EuFMoO4 (#14) by r2SCAN => root-mean-square displacement of Eu along one axis at 298 K 0.078 Å, root-mean-square displacement of Mo along one axis at 298 K 0.081 Å, root-mean-square displacement of O along one axis at 298 K 0.109 Å, root-mean-square displacement of F along one axis at 298 K 0.115 Å
DySe2Tl (#166) by r2SCAN+rVV10 => root-mean-square displacement of Tl along one axis at 298 K 0.148 Å, root-mean-square displacement of Dy along one axis at 298 K 0.093 Å, root-mean-square displacement of Se along one axis at 298 K 0.097 Å
CaSe3Sr2 (#164) by r2SCAN+rVV10 => root-mean-square displacement of Sr along one axis at 298 K 0.095 Å, root-mean-square displacement of Ca along one axis at 298 K 0.100 Å, root-mean-square displacement of Se along one axis at 298 K 0.094 Å
Ba3MoO9Zr2 (#12) by r2SCAN+U => root-mean-square displacement of Ba along one axis at 298 K 0.081 Å, root-mean-square displacement of Zr along one axis at 298 K 0.055 Å, root-mean-square displacement of Mo along one axis at 298 K 0.052 Å, root-mean-square displacement of O along one axis at 298 K 0.091 Å
AlLa2O6Sc (#14) by r2SCAN => root-mean-square displacement of La along one axis at 298 K 0.070 Å, root-mean-square displacement of Sc along one axis at 298 K 0.059 Å, root-mean-square displacement of Al along one axis at 298 K 0.058 Å, root-mean-square displacement of O along one axis at 298 K 0.080 Å
Pd3P2S8 (P-3m1) by r2SCAN+rVV10 => root-mean-square displacement of Pd along one axis at 298 K 0.114 Å, root-mean-square displacement of P along one axis at 298 K 0.118 Å, root-mean-square displacement of S along one axis at 298 K 0.133 Å
Ho2SiO4Se (Pbcm) by r2SCAN => root-mean-square displacement of Ho along one axis at 298 K 0.073 Å, root-mean-square displacement of Si along one axis at 298 K 0.059 Å, root-mean-square displacement of O along one axis at 298 K 0.074 Å, root-mean-square displacement of Se along one axis at 298 K 0.084 Å
Al6Ge5 (#167) by r2SCAN => root-mean-square displacement of Al along one axis at 298 K 0.104 Å, root-mean-square displacement of Ge along one axis at 298 K 0.093 Å